{"compound": "Zn2PtGe", "space_group": "P63/mmc, no. 194", "method": "r2SCAN", "states at Fermi level with spin-orbit coupling [per eV per atom]": 0.19}
{"compound": "Nb2HfScC4", "space_group": "R3m, no. 160", "method": "r2SCAN", "states at Fermi level with spin-orbit coupling [per eV per atom]": 0.27, "cohesive energy with spin-orbit coupling [eV/atom]": 7.43}
{"compound": "AuTi6Sb2", "space_group": "P-62m, no. 189", "method": "r2SCAN", "states at Fermi level with spin-orbit coupling [per eV per atom]": 0.74}
{"compound": "PtCo2Hf2", "space_group": "P4/mbm, no. 127", "method": "r2SCAN", "states at Fermi level with spin-orbit coupling [per eV per atom]": 0.62, "cohesive energy with spin-orbit coupling [eV/atom]": 5.84}
{"compound": "Ce6Os2Pb", "space_group": "C2/m", "method": "r2SCAN", "states at Fermi level with spin-orbit coupling [per eV per atom]": 1.77}
{"compound": "CuTi2HfN", "space_group": "P4/mmm, no. 123", "method": "r2SCAN", "states at Fermi level with spin-orbit coupling [per eV per atom]": 0.54, "cohesive energy with spin-orbit coupling [eV/atom]": 5.65}
{"compound": "Zr2NiPt9", "space_group": "P4/mmm", "method": "r2SCAN", "states at Fermi level with spin-orbit coupling [per eV per atom]": 0.66, "cohesive energy with spin-orbit coupling [eV/atom]": 5.92}
{"compound": "PtPd2Cr", "space_group": "P4/mmm, no. 123", "method": "r2SCAN", "states at Fermi level with spin-orbit coupling [per eV per atom]": 1.16}
{"compound": "Au3MgCa3", "space_group": "Cmcm, no. 63", "method": "r2SCAN", "states at Fermi level with spin-orbit coupling [per eV per atom]": 0.47}
{"compound": "Pt4Sr3As4", "space_group": "Pmmm, no. 47", "method": "r2SCAN", "states at Fermi level with spin-orbit coupling [per eV per atom]": 0.40}
{"compound": "Sr2Ag4SnSb3", "space_group": "P-4m2", "method": "r²SCAN+rVV10", "states at Fermi level with spin-orbit coupling [per eV per atom]": 0.29}
{"compound": "Ir2MgO6", "space_group": "P321, no. 150", "method": "r2SCAN", "states at Fermi level with spin-orbit coupling [per eV per atom]": 0.53, "cohesive energy with spin-orbit coupling [eV/atom]": 4.79}
{"compound": "PtMg", "space_group": "Pm-3m, no. 221", "method": "r2SCAN", "states at Fermi level with spin-orbit coupling [per eV per atom]": 0.47, "cohesive energy with spin-orbit coupling [eV/atom]": 4.27}
{"compound": "Ca6SiBi2", "space_group": "P-62m", "method": "r²SCAN+rVV10", "states at Fermi level with spin-orbit coupling [per eV per atom]": 0.56}
{"compound": "Sn4Au2La3", "space_group": "C2/m, no. 12", "method": "r2SCAN", "states at Fermi level with spin-orbit coupling [per eV per atom]": 0.52}
{"compound": "SnAu6Ag2", "space_group": "C2/m, no. 12", "method": "r2SCAN", "states at Fermi level with spin-orbit coupling [per eV per atom]": 0.24}
{"compound": "Au2ZnBi", "space_group": "P21/m", "method": "r2SCAN", "states at Fermi level with spin-orbit coupling [per eV per atom]": 0.34}
{"compound": "La2Pt3GaSn4", "space_group": "P-4m2", "method": "r2SCAN", "states at Fermi level with spin-orbit coupling [per eV per atom]": 0.36}
{"compound": "AuZrMg", "space_group": "P-62m, no. 189", "method": "r2SCAN", "states at Fermi level with spin-orbit coupling [per eV per atom]": 0.86}
{"compound": "Cu2ZnAlTe4", "space_group": "I-42m", "method": "r²SCAN+rVV10", "states at Fermi level with spin-orbit coupling [per eV per atom]": 0.48}
{"compound": "PtPdCo2", "space_group": "P4/nmm, no. 129", "method": "r2SCAN", "states at Fermi level with spin-orbit coupling [per eV per atom]": 0.71}
{"compound": "PdBi4", "space_group": "P4/nbm", "method": "r²SCAN+rVV10", "states at Fermi level with spin-orbit coupling [per eV per atom]": 0.44}
{"compound": "Au3Ca2", "space_group": "Cmcm, no. 63", "method": "r2SCAN", "states at Fermi level with spin-orbit coupling [per eV per atom]": 0.40}
{"compound": "Sn2Cr", "space_group": "Fddd, no. 70", "method": "r2SCAN", "states at Fermi level with spin-orbit coupling [per eV per atom]": 0.51}
{"compound": "Hf3InN", "space_group": "Cmcm", "method": "r2SCAN", "states at Fermi level with spin-orbit coupling [per eV per atom]": 0.42}
{"compound": "Gd2BiI2", "space_group": "P-3m1", "method": "r²SCAN+rVV10", "states at Fermi level with spin-orbit coupling [per eV per atom]": 0.42}
{"compound": "Au6CuMg", "space_group": "P4/mmm, no. 123", "method": "r2SCAN", "states at Fermi level with spin-orbit coupling [per eV per atom]": 0.31}
{"compound": "Ni2SrSb2", "space_group": "I4/mmm, no. 139", "method": "r2SCAN", "states at Fermi level with spin-orbit coupling [per eV per atom]": 0.47}
{"compound": "IrMoTiZr", "space_group": "F-43m, no. 216", "method": "r2SCAN", "states at Fermi level with spin-orbit coupling [per eV per atom]": 0.89}
{"compound": "Sc2Mg2Hf", "space_group": "I4/mmm", "method": "r2SCAN", "states at Fermi level with spin-orbit coupling [per eV per atom]": 0.73, "cohesive energy with spin-orbit coupling [eV/atom]": 3.53}
{"compound": "WMn3B4", "space_group": "Pm", "method": "r2SCAN", "states at Fermi level with spin-orbit coupling [per eV per atom]": 0.24, "cohesive energy with spin-orbit coupling [eV/atom]": 5.69}
{"compound": "AlPtFeHf", "space_group": "F-43m, no. 216", "method": "r2SCAN", "states at Fermi level with spin-orbit coupling [per eV per atom]": 0.34, "cohesive energy with spin-orbit coupling [eV/atom]": 5.57}